Simulation summary

InCdPS in #160
functional: Boltzmann equation in r2SCAN
fraction of the phonon thermal conductivity carried by interband tunneling at 300 K (r2SCAN BTE): 0.31 %
ratio of κL in the most conductive direction to that in the least conductive at 300 K (Boltzmann transport, r²SCAN): 1.09
minimum over directions of the lattice thermal conductivity κl at 300 K from r2SCAN Boltzmann transport: 17.53 W/m-K
r2SCAN Boltzmann-equation mean phonon linewidth relative to frequency at 300 K: 0.62 %
κl,avg (300 K, phonon BTE, r2SCAN): 18.62 W/m-K